Task: estimate the DFT-HSE06 result for NbAg$_4$ (I4/m) (-1% (001) biaxial strain).
Answer: D(E) averaged from about 0.2 eV below to about 0.2 eV above E$_F$ 0.639 states/eV per atom, E$_{strained}$ − E$_{unstrained}$ 1.007 meV per atom and mean in-plane stress σ$_∥$ (positive = tensile) -1.075 GPa

Task: estimate the WC result for NiAgIn$_4$ (P4/mmm).
Answer: D(E) averaged from about 0.2 eV below to about 0.2 eV above E$_F$ 0.378 states/eV per atom

Task: estimate the DFT-PBEsol result for Ba$_2$NiHg (R3m) (lattice fixed to that of Ba$_2$NiZn).
Answer: D(E) averaged from about 0.2 eV below to about 0.2 eV above E$_F$ 0.837 states/eV per atom and Fermi-surface average of v$_F$ 2.973 10⁵ m/s

Task: estimate the rVV10 result for SrPbCu$_2$O$_2$S$_2$ (P3m1).
Answer: D(E) averaged from about 0.2 eV below to about 0.2 eV above E$_F$ 0.829 states/eV per atom, G$_{Hill}$ 21.95 GPa, E$_{Hill}$ 59.41 GPa, C11 103.0 GPa, C12 57.85 GPa and C13 52.13 GPa

Q: What does DFT-PBEsol give for the (100) surface of VPd2 (Immm) (4.0 Å film)?
A: The D(E) averaged from about 0.2 eV below to about 0.2 eV above E$_F$ is 1.231 states/eV per atom, the spin polarization near the Fermi level is -1.50 % and the maximum local spin moment is 1.338 μ_B.

Task: estimate the DFT-PBEsol result for ordered SrRhGe$_{0.5}$Si$_{0.5}$ (P4mm) (-3% (001) biaxial strain).
Answer: D(E) averaged from about 0.2 eV below to about 0.2 eV above E$_F$ 0.509 states/eV per atom and mean in-plane stress σ$_∥$ (positive = tensile) -4.261 GPa

Q: What does DFT-PBEsol give for Hf$_3$VCo$_4$ (P4/mmm) (-2% (001) biaxial strain)?
A: The D(E) averaged from about 0.2 eV below to about 0.2 eV above E$_F$ is 1.135 states/eV per atom, the spin polarization near the Fermi level is 8.16 %, the maximum local spin moment is 0.854 μ_B, the E$_{strained}$ − E$_{unstrained}$ is 0.562 meV per atom and the mean in-plane stress σ$_∥$ (positive = tensile) is -0.337 GPa.

Task: estimate the AM05 result for Ru$_2$Al$_3$ (I4/mmm).
Answer: D(E) averaged from about 0.2 eV below to about 0.2 eV above E$_F$ 0.289 states/eV per atom

Q: What does DFT-r2SCAN give for NiAuSn8 (C222)?
A: The D(E) averaged from about 0.2 eV below to about 0.2 eV above E$_F$ is 0.373 states/eV per atom.

Q: What does optPBE-vdW give for a (100) film of LaPdSb2 (about 9 Å thick, with Bi for the outermost Sb)?
A: The D(E) averaged from about 0.2 eV below to about 0.2 eV above E$_F$ is 0.648 states/eV per atom.

Task: estimate the HSEsol result for L10 TaIr.
Answer: D(E) averaged from about 0.2 eV below to about 0.2 eV above E$_F$ 0.593 states/eV per atom, Fermi-surface average of v$_F$ 7.674 10⁵ m/s, G$_{Hill}$ 126.6 GPa, E$_{Hill}$ 335.4 GPa, C11 504.1 GPa and C12 207.8 GPa

Q: What does DFT-PBEsol give for AgGeSb (F-43m) (lattice fixed to that of AgSnSb)?
A: The D(E) averaged from about 0.2 eV below to about 0.2 eV above E$_F$ is 0.294 states/eV per atom and the Fermi-surface average of v$_F$ is 5.967 10⁵ m/s.

Q: What does r²SCAN+SOC give for Ba2Cd2Au4ZnAg (C222) (remark: doubtful)?
A: The D(E) averaged from about 0.2 eV below to about 0.2 eV above E$_F$ is 0.395 states/eV per atom.

Task: estimate the r²SCAN+SOC result for the (110) surface of La2AsSe (P4/mmm) (6.1 Å film).
Answer: D(E) averaged from about 0.2 eV below to about 0.2 eV above E$_F$ 0.492 states/eV per atom

Task: estimate the vdW-DF2 result for the (010) surface of Sc3Cu (Immm) (7.1 Å film).
Answer: D(E) averaged from about 0.2 eV below to about 0.2 eV above E$_F$ 1.955 states/eV per atom

Q: What does DFT-r2SCAN give for Y$_4$Ag$_3$Zn (P4/mmm) (-1% (001) biaxial strain)?
A: The D(E) averaged from about 0.2 eV below to about 0.2 eV above E$_F$ is 0.644 states/eV per atom, the E$_{strained}$ − E$_{unstrained}$ is 1.257 meV per atom and the mean in-plane stress σ$_∥$ (positive = tensile) is -0.921 GPa.

Task: estimate the TM result for the (100) surface of Ag$_2$Zn$_3$Ga$_2$ (C2/m) (d$_{slab}$ = 17.3 Å).
Answer: D(E) averaged from about 0.2 eV below to about 0.2 eV above E$_F$ 0.319 states/eV per atom

Q: What does DFT (LDA) give for Nb$_3$Ru (Cmcm) (+3% (001) biaxial strain)?
A: The D(E) averaged from about 0.2 eV below to about 0.2 eV above E$_F$ is 0.609 states/eV per atom.

Q: What does DFT-r2SCAN give for LaCoAl5 (P4/mmm) (at 4.5 GPa)?
A: The D(E) averaged from about 0.2 eV below to about 0.2 eV above E$_F$ is 0.248 states/eV per atom.

Task: estimate the BEEF-vdW result for the (110) surface of YZrZn$_2$ (Fm-3m) (d$_{slab}$ = 4.8 Å) (remark: doubtful: the average over energy may be far from the value at the Fermi level itself, and can even change the other way).
Answer: D(E) averaged from about 0.2 eV below to about 0.2 eV above E$_F$ 1.261 states/eV per atom

Q: What does DFT-PBEsol give for the (110) surface of Ti2FeIr (Fm-3m) (8.5 Å film)?
A: The D(E) averaged from about 0.2 eV below to about 0.2 eV above E$_F$ is 0.600 states/eV per atom and the maximum local spin moment is 0.000 μ_B.

Task: estimate the optB88-vdW result for the (100) surface of BaRhPdSb$_2$ (P4/nmm) (d$_{slab}$ = 4.7 Å).
Answer: D(E) averaged from about 0.2 eV below to about 0.2 eV above E$_F$ 0.575 states/eV per atom

Task: estimate the DFT-r2SCAN result for Heusler FeCo$_2$Ga (+0.8% (001) biaxial strain).
Answer: D(E) averaged from about 0.2 eV below to about 0.2 eV above E$_F$ 0.406 states/eV per atom, Fermi-surface average of v$_F$ 4.830 10⁵ m/s, spin polarization near the Fermi level -9.31 %, maximum local spin moment 2.921 μ_B, E$_{strained}$ − E$_{unstrained}$ 1.193 meV per atom and mean in-plane stress σ$_∥$ (positive = tensile) 2.076 GPa

Q: What does SCAN give for Mg$_2$Rh$_6$C (Fm-3m)?
A: The D(E) averaged from about 0.2 eV below to about 0.2 eV above E$_F$ is 0.632 states/eV per atom.

Task: estimate the DFT-r2SCAN result for Ti$_4$VIn$_3$ (I4/mmm).
Answer: D(E) averaged from about 0.2 eV below to about 0.2 eV above E$_F$ 0.560 states/eV per atom, G$_{Hill}$ 42.41 GPa, E$_{Hill}$ 113.6 GPa, C11 207.2 GPa, C12 40.88 GPa and C13 107.9 GPa

Task: estimate the DFT-HSE06 result for the (101) surface of Au$_4$Cu (I4/mmm) (d$_{slab}$ = 8.5 Å).
Answer: D(E) averaged from about 0.2 eV below to about 0.2 eV above E$_F$ 0.277 states/eV per atom

Q: What does DFT-r2SCAN give for NbRu$_4$Mo (P-6m2) (remark: doubtful: the average over energy may be far from the value at the Fermi level itself, and can even change the other way)?
A: The D(E) averaged from about 0.2 eV below to about 0.2 eV above E$_F$ is 0.413 states/eV per atom.

Q: What does DFT-HSE06 give for Zr2PtPd (Cmmm)?
A: The D(E) averaged from about 0.2 eV below to about 0.2 eV above E$_F$ is 0.830 states/eV per atom and the Fermi-surface average of v$_F$ is 4.958 10⁵ m/s.

Task: estimate the SOGGA result for Pd3Ag (P63/mmc).
Answer: D(E) averaged from about 0.2 eV below to about 0.2 eV above E$_F$ 1.175 states/eV per atom

Task: estimate the DFT-HSE06 result for ZrRuNiSi$_2$ (I-4m2).
Answer: D(E) averaged from about 0.2 eV below to about 0.2 eV above E$_F$ 0.340 states/eV per atom

Q: What does DFT-HSE06 give for the (0001) surface of Cs$_2$TaBr$_6$ (P-3m1) (d$_{slab}$ = 12.5 Å)?
A: The D(E) averaged from about 0.2 eV below to about 0.2 eV above E$_F$ is 0.904 states/eV per atom.

Q: What does LDA (VWN) give for Eu$_2$O$_2$S (P-3m1)?
A: The D(E) averaged from about 0.2 eV below to about 0.2 eV above E$_F$ is 1.920 states/eV per atom, the spin polarization near the Fermi level is 100 % and the maximum local spin moment is 6.139 μ_B.